## barium zirconium telluride BaZrTe3 (space group Cmmm, no. 65)
r2SCAN results
lowest zone-centre optic mode frequency (negative when imaginary): -35.81 cm-1

## NiInGa intermetallic (space group F-43m, no. 216)
r2SCAN results
nearest-neighbour bond length d(Ni–Ga): 2.56 Å
nearest-neighbour bond length d(Ni–In): 2.56 Å

## sodium copper manganese fluoride Na2CuMnF8 (space group Cmmm, no. 65)
r2SCAN+U results
mean Na Bader volume: 7.9 Å^3
mean Cu Bader volume: 10.4 Å^3
mean Mn Bader volume: 6.2 Å^3
mean F Bader volume: 14.9 Å^3

## MnFeNiGa (space group F-43m), at 5 GPa
PBEsol results
lowest zone-centre optic mode frequency (negative when imaginary): 223.1 cm-1